Computed values

Compound	Symmetry	Case	Theory	Remark	Result
amorphous GeO2	-	substitutional tungsten on the germanium site (W(Ge))	HSE06 hybrid DFT	this method failed its lab check; a learned potential made the glass	standard deviation over sites of the transition level above valence band (+2/+1) 0.37 eV; standard deviation over sites of the transition level above valence band (+1/0) 0.39 eV
monoclinic ZrTi7C4	Pm, No. 6	neutral vacant carbon site (Va(C)) (site 1 of 3), 36-atom supercell	r2SCAN meta-GGA	-	mean outward shift of the defect site's first shell of neighbours 0.049 Å; largest shift of a host atom 0.132 Å